Calculated properties

| formula | space group | theory | result |
|---|---|---|---|
| silver fluoroborate | #62 | DFT-r2SCAN | root-mean-square displacement of Ag along one axis at 0 K 0.052 Å; root-mean-square displacement of B along one axis at 0 K 0.060 Å; root-mean-square displacement of F along one axis at 0 K 0.076 Å |
| BiInTe | #62 | r2SCAN+rVV10 and r2SCAN | wavenumber of the most intense infrared band 131 1/cm; IR intensity of the most intense mode 140 km/mol; combined IR intensity of all vibrational modes 414 km/mol; highest LO frequency of the IR-active modes 177 1/cm |